We ran r2SCAN meta-GGA on the (010) surface of TiTaMo3 [Fmm2] (6.8 Å film) (remark: doubtful: the average over energy may be far from the value at the Fermi level itself, and can even change the other way) and found that its DOS near EF (about ±0.2 eV) is 1.077 states/eV per atom.

We ran DFT (PBEsol) on Sn4Si3C [No. 156] (+1.5% (0001) biaxial strain) and found that its DOS near EF (about ±0.2 eV) is 0.146 states/eV per atom, its E_strain is 4.904 meV/atom and its ⟨σ∥⟩ (tension positive) is 2.116 GPa.

We ran HSE06 hybrid DFT on BiNiPd [No. 189] (remark: doubtful) and found that its DOS near EF (about ±0.2 eV) is 0.294 states/eV per atom.

We ran MS-B86bl on CdPb2Se2Te [No. 71] and found that its DOS near EF (about ±0.2 eV) is 0.036 states/eV per atom.

When YC [No. 187] is calculated with r²SCAN+SOC, the DOS near EF (about ±0.2 eV) is 0.852 states/eV per atom, the mean carrier speed at the Fermi energy is 3.914 10⁵ m/s and the energy relative to the Cmcm phase is 346.2 meV/atom.

We ran DFT-LDA on Co2NiSn3 [C2/m] and found that its DOS near EF (about ±0.2 eV) is 0.699 states/eV per atom.

We ran SCAN on Au4LiY [No. 160] and found that its DOS near EF (about ±0.2 eV) is 0.483 states/eV per atom.

We ran HSE06 hybrid DFT on SrCoHgGa2 [P4/mmm] and found that its DOS near EF (about ±0.2 eV) is 0.398 states/eV per atom.